DFT results

Within r²SCAN+rVV10, orthorhombic Re3SnAs6 (#64) is found to have a density of 10.82 g/cm³, an energy above competing phases of -9 meV/atom and a cohesive energy of 4.70 eV/atom.
Within r²SCAN+rVV10, tetragonal RaB2S4 (#97) is found to have a density of 4.00 g/cm³, an energy above competing phases of 46 meV/atom and a cohesive energy of 4.89 eV/atom.
Within r²SCAN, triclinic InTa3O9 (#2) is found to have a density of 8.47 g/cm³, an energy above competing phases of 21 meV/atom and a cohesive energy of 6.84 eV/atom.
Within r²SCAN, triclinic Na3Th(PO4)(P2O7) (#2) is found to have a density of 4.17 g/cm³, an energy above competing phases of -1 meV/atom and a cohesive energy of 5.58 eV/atom.
tetragonal Ti2MnGa (#123) was studied in r²SCAN, where its density equals 6.44 g/cm³, its cohesive energy equals 4.23 eV/atom and its states at Fermi level equals 0.29 per eV per atom.
CsCaLaTe3 (Cmcm) was studied in r²SCAN, where its density equals 4.33 g/cm³, its energy above competing phases equals 155 meV/atom and its cohesive energy equals 3.92 eV/atom.
trigonal BaAlSiH (#156) was studied in r²SCAN, where its density equals 3.78 g/cm³, its energy above competing phases equals -75 meV/atom and its cohesive energy equals 3.70 eV/atom.
Within r²SCAN+rVV10, SrBi3 (Pm-3m) is found to have a density of 9.39 g/cm³, a cohesive energy of 2.91 eV/atom and a states at Fermi level of 0.418 per eV per atom.
Within r²SCAN+rVV10, monoclinic Sc2ICl2 (#12) is found to have a density of 3.71 g/cm³, an energy above competing phases of 42 meV/atom and a cohesive energy of 4.23 eV/atom.
CdI2-type CoO2 was studied in r²SCAN+U, where its density equals 4.80 g/cm³.
Within r²SCAN, monoclinic KOs(PO4)2 (#12) is found to have a density of 4.13 g/cm³, an energy above competing phases of 5 meV/atom and a cohesive energy of 5.21 eV/atom.
orthorhombic SrNiSn2 (#63) was studied in r²SCAN, where its density equals 6.54 g/cm³, its energy above competing phases equals -13 meV/atom, its cohesive energy equals 3.76 eV/atom and its states at Fermi level equals 0.49 per eV per atom.